Formula, Symmetry, Functional, Heat capacity at constant pressure at 300 K by a learned potential [J/(mol K)]
Co8Al3B6, Cmmm, "a learned potential, quasi-harmonic to first order, at constant pressure, on a structure that the potential relaxed and DFT didn't", 330
La4In3, I-43d, "a learned potential, quasi-harmonic to first order, at constant pressure, on a structure that the potential relaxed and DFT didn't", 174.3
SrCdSbH, P4/nmm, "PET-OMAD, quasi-harmonic to first order, at constant pressure, on a structure that the potential relaxed and DFT didn't", 87.2
Gd3Co7Ni2B6, Cmmm, "a learned potential, quasi-harmonic to first order, at constant pressure, on a structure that the potential relaxed and DFT didn't", 382
ThTiO4, I4_1/amd, "PET-MAD, quasi-harmonic to first order, at constant pressure (on a structure that the potential relaxed and DFT didn't)", 118.8
ZrNbSi, I4/mmm, "PET-OMAD, quasi-harmonic to first order, at constant pressure (on a structure that the potential relaxed and DFT didn't)", 68.4
MoZn9, C2/m, "a learned potential, quasi-harmonic to first order, at constant pressure, on a structure that the potential relaxed and DFT didn't", 247
Th2PtGe2, P6_3mc, "PET-OMat, quasi-harmonic to first order, at constant pressure (on a structure that the potential relaxed and DFT didn't)", 122.5
CsSrPd3Sb3, C2/m, "a learned potential, quasi-harmonic to first order, at constant pressure, on a structure that the potential relaxed and DFT didn't", 197.6
Li4MgRh6Sb6, Im-3m, "a learned potential, quasi-harmonic to first order, at constant pressure, on a structure that the potential relaxed and DFT didn't", 405
ScTl, Pm-3m, "PET-OMAD, quasi-harmonic to first order, at constant pressure (on a structure that the potential relaxed and DFT didn't)", 50.0
HfZr2S, P-6m2, "PET-OMAD, quasi-harmonic to first order, at constant pressure (on a structure that the potential relaxed and DFT didn't)", 93.6